Formula	Symmetry	Theory	Mean spins with what they induce (Rh) [μB]
LaRhTiO6	C2, #5	r²SCAN	1.99